{"compound": "Sr4CuIn3", "space_group": "Pmm2", "method": "r2SCAN", "N(EF) [per eV per atom]": 0.58}
{"compound": "MoGe", "space_group": "P213", "method": "r2SCAN", "N(EF) [per eV per atom]": 0.67}
{"compound": "monoclinic AlGa4Zn", "space_group": "#15", "method": "r2SCAN", "N(EF) [per eV per atom]": 0.37}
{"compound": "tetragonal AlCo2Si", "space_group": "#123", "method": "r2SCAN", "N(EF) [per eV per atom]": 0.24}
{"compound": "C15 Pt2Yb", "method": "r2SCAN", "N(EF) [per eV per atom]": 1.18}
{"compound": "orthorhombic SnIrLa", "space_group": "#62", "method": "r2SCAN", "N(EF) [per eV per atom]": 0.53}
{"compound": "monoclinic AlZnCu", "space_group": "#11", "method": "r2SCAN", "N(EF) [per eV per atom]": 0.13}
{"compound": "Mg2NiRhP2", "space_group": "Ibam", "method": "r2SCAN", "N(EF) [per eV per atom]": 0.48}
{"compound": "orthorhombic VErB4", "space_group": "#55", "method": "r2SCAN", "N(EF) [per eV per atom]": 0.16}
{"compound": "rhombohedral Cu3NiSc2", "space_group": "#166", "method": "r2SCAN", "N(EF) [per eV per atom]": 0.65}
{"compound": "orthorhombic Ga3Ni4Y2", "space_group": "#64", "method": "r2SCAN", "N(EF) [per eV per atom]": 0.55}
{"compound": "hexagonal GaCo3", "space_group": "#194", "method": "r2SCAN", "N(EF) [per eV per atom]": 1.18}